DFT results

[r2SCAN+rVV10] beta-zirconium nitride iodide, 600 K: a-axis phonon thermal conductivity κph = 7.4 W/(m K), lattice contribution to the b-axis thermal conductivity = 7.4 W/(m K), κL,c = 0.83 W/(m K)
[r2SCAN+rVV10] a-Si0.51La0.34B0.15O1.75 (remark: a learned potential made the glass): high-frequency dielectric constant = 2.99, εs = 10.9
[DFT-PBEsol] orthorhombic Zn4BeSeTe4 [Imm2], (100)-plane biaxial strain: +1.5%, cell clamped out of plane: theoretical energy band gap = 1.2 eV
[DFT (r2SCAN)] tetragonal Sc2AsO2 [I4/mmm]: abs. cross section per particle volume (small sphere in water, 400–700 nm) = 24 μm²/μm³, abs. cross section per particle volume (small sphere in water, 700–1350 nm) = 3.9 μm²/μm³
[DFT-PBEsol] orthorhombic In5CuNi2 [Imm2], under an applied pressure of 4 GPa: density of states within about 0.2 eV of the Fermi energy = 0.428 states/eV per atom
[DFT (r2SCAN)] HfGe/Ge(111): interfacial energy γ = 0.621 J/m^2
[r2SCAN+rVV10] Sb0.25Bi0.75Te [P-3m1], disordered solid solution: mean separation between nearest-neighbor antimony atoms = 2.89 Å, average nearest-neighbor distance d(Sb–Bi) = 2.98 Å, average nearest-neighbor distance d(Sb–Te) = 3.11 Å, mean separation between nearest-neighbor bismuth atoms = 3.05 Å, average nearest-neighbor distance d(Bi–Te) = 3.16 Å
[DFT (r2SCAN)] K3Eu(PO4)2 [P21/m], at 300 K: phonon thermal conductivity (κph) = 1.2 W/(m K), kL (no isotope scattering) = 1.2 W/(m K), lattice thermal conductivity including grain-boundary scattering (100 nm grains) = 1.0 W/(m K), lattice contribution to the thermal diffusivity = 0.54 mm²/s, CV per unit volume = 2.14 MJ/(m³ K)
[DFT (r2SCAN)] monoclinic Ir4Ge3Si [Pm]: C46 = -1.2 GPa
[DFT (r2SCAN)] cubic Zn6Hf6N [Fd-3m] (remark: the magnetic order is undecided): largest atomic magnetic moment = 0.07 μB, magnetisation μ0M = 0.07 T, absolute DOS spin polarization at EF = 22 %, E(lowest non-FM order) − E(FM) = 2 meV per magnetic atom
[hybrid DFT (HSE06)] tetragonal SnCoK2O4 [I-4]: theoretical energy band gap = 2.4 eV
[r2SCAN+rVV10] alphaII-vanadium oxyphosphate: enthalpy of formation = -2.5 eV/atom; vs experimental value: VO(PO4) (phase not stated): formation enthalpy = -1658.5 kJ/mol (298 K)
[DFT (r2SCAN)] tetragonal HgNa2O2 [I4/mmm], 600 K: intragranular κ_lat along the a axis (grain size 100 nm) = 1.9 W/(m K), lattice contribution to the thermal conductivity along b within one grain of size 100 nm = 1.9 W/(m K), phonon thermal conductivity in the c direction inside one 100 nm grain = 3.0 W/(m K)
[DFT (r2SCAN)] monoclinic Sc4GeTeSe2 [P2/m]: 450 nm reflectance = 31 %, 550 nm reflectance = 37 %, 633 nm reflectance = 37 %, 650 nm reflectance = 37 %
[DFT (r2SCAN)] monoclinic Ir2RuSr6O12 [C2/m]: total magnetic moment per atom = 0.2 Bohr magnetons per atom
[v2-sregTM] trigonal GaZn2Sc3 [P-3m1], (0001)-plane biaxial strain: +1.6%, cell clamped out of plane: density of states within about 0.2 eV of the Fermi energy = 0.755 states/eV per atom